compound, symmetry, case, method, remark, result
iron monosilicide, "Pm-3m, No. 221", conduction-band electrons, r²SCAN + SOC, "The undoped crystal's own electrons and holes change the coefficient by 10 μV/K or more up to 10²¹ per cm³ at 300 K, up to 10²¹ at 600 K and up to 10²¹ at 900 K, and the second set's often at heavier doping and lower temperature too. Those values, of which some even have their sign reversed, hang on the overlap, and on giving electrons and holes the same relaxation time", "Seebeck coefficient (1e+18 cm⁻³ doping, 600 K) 21 uV/K; Seebeck coefficient (1e+19 cm⁻³ doping, 600 K) 21 uV/K; Seebeck coefficient (1e+20 cm⁻³ doping, 600 K) 19 uV/K; Seebeck coefficient (1e+21 cm⁻³ doping, 600 K) -7 uV/K"
ZrOsAs (zirconium osmium arsenide), "P-62m, No. 189", -, DFT-r2SCAN, -, dNN(Os–As) 2.53 Å; dNN(Zr–As) 2.76 Å
ferrous sulphate, "Pnma, No. 62", -, RPBE, in its own antiferromagnetic order, net spin moment 0.0 μB per atom
Sr-Ag-Ga-Al compound SrAgGaAl2, "Imm2, No. 44", -, DFT-r2SCAN, -, mean Bader atomic volume of strontium 19.3 Å³; mean Bader atomic volume of silver 25.6 Å³; mean Bader atomic volume of gallium 27.4 Å³; mean Bader atomic volume of aluminum 17.7 Å³